Calculated properties

* Al₂InP₃ (space group Cc): ensemble Monte Carlo (on r2SCAN's valleys corrected by HSE06) drift velocity of electrons at 100 kV/cm 1.27 10⁷ cm/s